Computed values

[DFT-r2SCAN] Sr₂Au₃Ga₄Sn [P4̄m2, tetragonal]: density of electronic states at ε_F = 0.37 per eV per atom
[r2SCAN+SOC] Nb₆FeSn [Pm3̄, cubic]: orbital moment μ_L of Nb for spins parallel to the c axis = 0.001 μ_B
[DFT-HSE06] AgRuO3 [R-3]: computed minimum direct band gap = 1.61 eV
[DFT-HSE06] MgNb₂O₄(011) surface [Pbcm, orthorhombic], terminated by 2 O, with MgNb beneath, from the bulk band edges: CBM depth below vacuum = 2.69 eV